Simulation summary

Crystal & Space group & Functional & Result \\
\hline
NaLuTe2 & P-3m1 & r2SCAN shifted to the HSE06 gap with spin–orbit coupling & calculated E$_{onset}$ − E$_{g}$ 1.06 eV; E$_{onset}$ (direct absorption, α = 10/μm) 2.86 eV; α at 589 nm (direct transitions only) 0.00 per μm; ideal solar cell efficiency for a 0.5 μm thick absorber with direct absorption only 5.6 % \\
La$_{2}$MgPd$_{2}$ & No. 127 & r²SCAN & bulk modulus B$_{0}$ 66 GPa \\
Sc3NiC4 & Immm & r²SCAN & plasma frequency 2.6 eV; rms Fermi velocity 0.37 ×10⁶ m/s; total DOS at the Fermi level (both spins) 0.22 per eV per atom; electron-phonon coupling parameter λ$_{ep}$ 0.27; λ$_{tr}$ 0.28; λ$_{tr}$-weighted median phonon energy 45 meV \\
Ti5ON4 & C2/m & r2SCAN with the coupling to phonons & r2SCAN electronic specific heat coefficient γ, including any spin-orbit correction 18.86 mJ/(mol K²) \\